First-principles data

HSE06 predicts that GaSb (space group P2/m, no. 10) (remark: doubtful: it includes the strain energy of another functional's geometry) has a formation enthalpy of 0.16 eV atom⁻¹. In the lab, GaSb (F-43m) shows a formation enthalpy of -41.8 kJ/mol (298 K).
r2SCAN+rVV10 with HSE06 band edges gives substitutional Dy on the Ga site in Ga$_4$Sb$_3$As (space group P$\bar{4}$3m, no. 215) (in the growth that favours it most) an energy of defect formation with the Fermi level at the gap centre of 2.70 eV.
r2SCAN gives SrLa2Pd4Ge4 (space group Immm) an optical reflectivity R at 450 nm of 35 %, an optical reflectivity R at 550 nm of 40 %, an optical reflectivity R at 633 nm of 49 % and an optical reflectivity R at 650 nm of 49 %.
HSE06 predicts that Au$_2$Cu$_3$AgIn$_8$ (space group P1, no. 1) has a calculated energy band gap of 0.00 eV.